Computed values

With r²SCAN, we obtain for Pt2MnIn (Pmmn) a cell volume V (Z = 2) of 130.2 Å³ and a volume per atom of 16.28 Å³.

With r²SCAN+rVV10, we obtain for Ti$_{2}$AuAg$_{3}$ (No. 99) a cell volume V (Z = 1) of 100.1 Å³ and a volume per atom of 16.69 Å³.

Calculations on InBP$_{2}$ (No. 115) with GGA-PBEsol yield a cell volume V of 70.09 Å³ and a number of atoms in the cell of 4.

With r²SCAN, we obtain for U3N5 (P-1) a cell volume V (Z = 4) of 457.6 Å³.

With r²SCAN+rVV10, we obtain for RbCdAuSe$_{2}$ (No. 67) a cell volume V (20 atoms) of 570.8 Å³ and a volume per atom of 28.54 Å³.

With GGA-PBEsol, we obtain for LaAgOSe (No. 129) a cell volume V of 153.1 Å³ and a number of formula units Z of 2.

Calculations on Cu$_{2}$H$_{2}$OS (No. 6) with PBE+U (remark: doubtful: it relaxed to a cell whose proportions differ from the given one's by over 8%) yield a cell volume V (Z = 1) of 71.26 Å³ and a volume per atom of 11.88 Å³.

Calculations on La$_{3}$MoO$_{6}$ (No. 12) with r²SCAN yield a cell volume V of 678.4 Å³ and a number of atoms in the cell of 40.

Calculations on Cs$_{2}$Cd$_{5}$SnSe$_{8}$ (No. 111) with r²SCAN+rVV10 yield a cell volume V (Z = 1) of 492.6 Å³.

With MACE-MPA-0 (machine-learned potential), we obtain for MnAu4 (I4/m) a cell volume V of 175.4 Å³ and a number of atoms in the cell of 10.

Calculations on NaNbO$_{3}$ (No. 99) with GGA-PBEsol yield a cell volume V of 61.74 Å³ and a number of formula units Z of 1.

Calculations on HfTiN (Pmn21) with r²SCAN yield a cell volume V of 82.98 Å³ and a number of atoms in the cell of 6.